Calculated properties

We ran r2SCAN on Zr6NiBi2 (P-62m) and found that its cell volume is 199.5 Å³ and its number of formula units Z is 1.
When cubic calcium hafnate is calculated with r2SCAN, the cell volume (Z = 1) is 67.31 Å³.
When NiAs-type titanium monosulfide is calculated with PBEsol, the cell volume is 57.04 Å³ and the number of atoms in the cell is 4.
When SnSiO4 (Pbcn) is calculated with r2SCAN, the cell volume is 234.2 Å³ and the number of atoms in the cell is 24.
We ran TM on Ta₃Cd₂ (I4/mmm) and found that its cell volume is 188.2 Å³ and its number of atoms in the cell is 10.
When YSc₂In₂N₅ (I4mm) is calculated with PET-OMat-S (machine-learned potential), the cell volume (Z = 2) is 257.0 Å³ and the volume per atom is 12.85 Å³.
When WAlS₄ (C2/m) is calculated with HSE06, the cell volume (Z = 4) is 454.9 Å³.
When V₂Pd (Fmmm) is calculated with PBEsol, the cell volume (Z = 4) is 161.7 Å³ and the volume per atom is 13.48 Å³.